Computed values

With PBEsol + spin-orbit coupling, we obtain for Al₄Au₃GaLa₂ in P4̄m2, no. 115 a plasma energy ħω_p along a of 5.0 eV and a c-axis plasma frequency of 2.9 eV. With r²SCAN, we obtain for Ge₃IrSr in I4mm, no. 107 a plasma energy ħω_p along a of 3.7 eV and a c-axis plasma frequency of 4.7 eV. Calculations on MgPd6Bi in P4/mmm with r²SCAN yield a Drude plasma frequency of 4.1 eV, a r.m.s. band velocity at the Fermi level of 0.41 ×10⁶ m/s, a spin-summed Fermi-level DOS of 0.60 per eV per atom, a total e–ph coupling constant of 0.29, a λ_tr of 0.30 and a phonon energy at 50% of the integrated transport EPC strength λ_tr of 10 meV. With PBEsol + spin-orbit coupling, we obtain for AgLi₂Sn₂ in I4₁/amd, no. 141 a plasma energy ħω_p along a of 4.6 eV and a c-axis plasma frequency of 3.8 eV.